| Compound | Space group | Case | Theory | Remark | Result |
|---|---|---|---|---|---|
| PbCoHBP2O9 | P-1 | - | r2SCAN+U | - | nearest neighbours (H–O) 0.96 Å; nearest neighbours (B–O) 1.46 Å; nearest neighbours (P–O) 1.52 Å; nearest neighbours (Co–O) 2.04 Å; nearest neighbours (Pb–O) 2.48 Å |
| Ba2CaBi2 | Cmc2_1 | Bi self-interstitial, at the allowed chemical potentials that minimize its formation energy | r2SCAN+rVV10 with HSE06 band edges | - | formation energy with Fermi level in mid gap 1.80 eV |
| Ta3B | P-3m1 | - | r2SCAN meta-GGA | - | net magnetic moment 0.00 μB per atom |
| LiYbMn2P2 | P-3m1 | - | r2SCAN meta-GGA | not the ground state; doubtful | density of states within about 0.2 eV of the Fermi level 1.266 states/eV per atom; shear modulus (Hill average) 82.84 GPa; Young's modulus (Hill average) 202.8 GPa; elastic constant C11 272.0 GPa; elastic constant C12 99.90 GPa; elastic constant C13 44.21 GPa |
| alpha-VTeO4 | P21/c | - | r2SCAN+U+rVV10 | - | calculated least direct gap slope with log volume 2.86 eV; log moment slope with log volume 0.14; hydrostatic bulk modulus 37.5 GPa |
| ordered PbS0.2Se0.8 | C2/m | - | r2SCAN meta-GGA | - | lowest optical phonon at the zone centre (negative if imaginary) 24.83 cm⁻¹ |
| ZnSiAsP | I2_12_12_1 | O-for-As substitution | HSE06 hybrid DFT | - | transition level above valence band (+1/-1) 1.14 eV; transition level below conduction band (+1/-1) 0.67 eV |
| pyrite platinum pernitride | - | -1.6% (001) biaxial strain | PET-MAD-S 1.6 (machine-learned potential) | - | volume 9.1 Å³ per atom |
| Pb3SSeTe (100) surface | C2/m | film thickness 13.0 Å | optB86b-vdW | - | surface ionization energy 4.57 eV |
| cubic PbS(100) on cubic SrZrO3(100) | - | - | r2SCAN+rVV10 | - | work of separation 1.25 J/m²; shortest distance across 2.71 Å; interface dipole 0.580 eV |
| ZnNi2F6 | P4_2/mnm | T = 300 K | r2SCAN+U | - | frequency below which heat is carried (50%) 84 cm-1; frequency below which heat is carried (90%) 197 cm-1 |
| Li4Ni3Mn5O16 | P2/m | - | r2SCAN+U | - | density 4.51 g/cm³; energy above competing phases 15 meV/atom; states at Fermi level 0.03 per eV per atom |
| AgCrO2F2 | P2_1/m | - | r2SCAN+U | - | volume 12.4 Å³ per atom |
| Cr4SbSe8 | R-3m | - | r2SCAN meta-GGA | - | band centre from the Fermi level (filled shells, Se 4p) -2.75 eV |
| V2B3 | Cmcm | - | r2SCAN meta-GGA | - | highest mode slope 4.2 cm-1/GPa; highest mode Gruneisen parameter 1.31; least Gruneisen parameter of modes from 50 cm-1 1.09; bulk modulus 291 GPa |
| ZnBe3O4 | I-42m | - | r2SCAN meta-GGA | - | elastic constant (C11) 313 GPa; elastic constant (C12) 151 GPa; elastic constant (C13) 155 GPa; elastic constant (C33) 276 GPa; elastic constant (C44) 156 GPa; elastic constant (C66) 155 GPa |
| ordered Cd0.25Hg0.25Zn0.5S | R3m | -1.5% strain applied along the [11-20] axis | r2SCAN meta-GGA | - | lowest optical phonon at the zone centre (negative if imaginary) 24.04 cm⁻¹ |
| bismuth selenobromide | P6_3mc | - | r2SCAN+rVV10 | - | electron mass (in the ab plane) 0.27 m_e; electron mass (along c) 1.4 m_e |
| Sc2Ni (111) surface | Fd-3m | outermost layer Ni, subsurface 3 Sc | r2SCAN meta-GGA | - | work function 3.41 eV |
| MgScInSi | Pmmm | cell parameters taken from MgScInAl | AM05 | - | density of states within about 0.2 eV of the Fermi level 0.477 states/eV per atom; mean Fermi velocity 6.005 10⁵ m/s |
| PtTiS2 | P3m1 | - | r2SCAN meta-GGA | - | bulk modulus 125 GPa |
| KHf2S4 | Pmmn | - | r2SCAN meta-GGA | - | density 4.91 g/cm³; energy above competing phases -26 meV/atom; cohesive energy 5.46 eV/atom; states at Fermi level 0.32 per eV per atom |
| Li3Zn2Sn4 | P63/mmc | - | HSE06 with spin–orbit coupling | - | undoped carriers of each sign (300 K) 3.3e+21 per cm³; undoped carriers of each sign (600 K) 3.3e+21 per cm³; undoped carriers of each sign (900 K) 3.3e+21 per cm³ |
| CaPb3Ge2O8 | C2 | - | PBEsol0 | - | calculated band gap 4.61 eV |